First-principles data

According to r2SCAN+rVV10, cubic SrTiO3 [Pm-3m] has a unit cell volume of 59.20 Å³, a number of atoms in the cell of 5 and a volume per atom of 11.84 Å³.

According to DFT (PBEsol), Pb4SSe3 [P4/mmm] has a unit cell volume of 222.5 Å³ and a number of formula units Z of 1.